Computed values

PET-OMat-S (machine-learned potential) gives C49-titanium disilicide a unit cell volume of 172.7 Å³, a number of formula units Z of 4 and a volume per atom of 14.39 Å³. HSE06+D3 predicts that InGaTe3 [Cc] has a unit cell volume of 635.2 Å³ and a number of atoms in the cell of 20. revPBE gives tetragonal Al2CuIrPt2 [P-4m2, no. 115] a unit cell volume of 104.9 Å³, a number of formula units Z of 1 and a volume per atom of 17.48 Å³. HSEsol gives orthorhombic HgMg2Te3 [Imm2, no. 44] a unit cell volume of 400.1 Å³ and a number of atoms in the cell of 12. GGA-PBEsol predicts that tetragonal CuGa2LiSe4 [I-4, no. 82] has a unit cell volume (Z = 2) of 353.2 Å³. PBE+U gives Na3Mn2Ag2O6 [P-31m] a unit cell volume of 171.1 Å³ and a number of formula units Z of 1. GGA-PBEsol predicts that Cd5Hg2Se2Te5 [R3m] has a unit cell volume (hexagonal axes) of 1369 Å³ and a number of atoms in the cell of 42. GGA-PBEsol predicts that orthorhombic F4LaLu3Se4 [Imm2, no. 44] has a unit cell volume (Z = 2) of 429.6 Å³.